PtTe (P6<sub>3</sub>/mmc, #194); PBEsol; lowest optical phonon at the zone centre (negative if imaginary): 40.12 cm⁻¹